First-principles data

According to G₀W₀@HSE06, Ni3Cr4NbO12 (space group P1, No. 1) (start: HSE06) has a HSE06+G0W0 band gap of 2.18 eV, a smallest direct QP gap between same-spin bands from one-shot GW on HSE06 of 2.26 eV, a CBM exchange splitting (G0W0, HSE06 starting point) of 1.31 eV and an energy separation between spin-up and spin-down valence band maxima from one-shot GW on HSE06 of 0.67 eV.